Computed values

r²SCAN predicts that AgHf2O3(BO3) (space group Pc) has a mass density of 8.58 g/cc, a signed distance to the hull of all other phases (positive above) of 147 meV atom⁻¹ and a cohesive energy of 6.69 eV per atom.